Simulation summary

With r²SCAN+U, we obtain for MgInVO₄ (P4₁22, no. 91) a heat of formation of -2.46 eV per atom.
Calculations on NbPd7 (I4/mmm) with DFT (PBEsol) yield a heat of formation of -0.30 eV per atom.
With mBEEF, we obtain for Zr2InC (R3m) a heat of formation of -0.81 eV per atom.
Calculations on La₄PtCu₂Pd (Pmm2, no. 25) with r²SCAN+rVV10 yield a heat of formation of -0.58 eV per atom.